Calculated properties

According to LDA, the (041) surface of LaNi4Si [Cmmm] (no spin) has a vacuum work function of 3.96 eV.

According to r2SCAN, TiPd2 [I4/mmm] has a main component V_zz of the EFG tensor at Ti of 1.23 ×10²¹ V/m², a η_Q(Ti) of 0.00, a Ti quadrupolar coupling constant C_Q (absolute value) of 7.33 MHz and a highest nuclear quadrupole resonance frequency of titanium of 1.57 MHz.

According to r2SCAN, SrCaZnIn [F-43m, No. 216] has a Sr 4d PDOS at E_F (states/eV/Sr atom) of 0.52, a Ca 3d PDOS at E_F (states/eV/Ca atom) of 0.41, a Zn 3d PDOS at E_F (states/eV/Zn atom) of 0.007, an In 5s PDOS at E_F (states/eV/In atom) of 0.022 and an In 5p PDOS at E_F (states/eV/In atom) of 1.01.

According to r2SCAN, a LaFe2Al8(100) slab [Pbam, No. 55] (Al termination above 2 Al) has a vacuum work function of 3.81 eV.

At the r2SCAN level, MnRh5Zn6 [Immm, No. 71] shows a plasma frequency ω_p of 4.23 eV, an RMS Fermi velocity of 5.62 ×10⁵ m/s, an interconnect figure of merit ρλ of 16.8 ×10⁻¹⁶ Ω m², a minimum plasma energy ħω_p of 3.97 eV, a largest principal plasma frequency of 4.51 eV and a resistivity–mean free path product along the best axis of 15.0 ×10⁻¹⁶ Ω m².

At the DD-RSH-CAM level, a magnesium-on-cadmium antisite defect in ordered Mg0.75Cd0.25Te [P-4m2, No. 115] shows a (0/2+) defect level above the top of the valence band of 0.06 eV and a (0/2+) defect level below the bottom of the conduction band of 3.34 eV.

According to r2SCAN with HSE06 band edges, interstitial magnesium in Mg5CdO6 [C2/m, No. 12] (remark: further charges may be stable) has a N_unpaired (q = +2) of 0.00 and a N_unpaired (q = +1) of 1.

According to r2SCAN, TiCu4Cd [F-43m] (on the lattice of ZrCu4Cd) has a Poisson's ratio (Hill) of 0.282, an isotropic aggregate V_P of 4.773 km/s, a v_t (polycrystal) of 2.631 km/s and an elastic-constant Debye temperature T_D of 359.8 K.